DFT results

Cs2PaSe3 [C2/m] by r²SCAN+rVV10 → net magnetic moment 0.00 μB per formula unit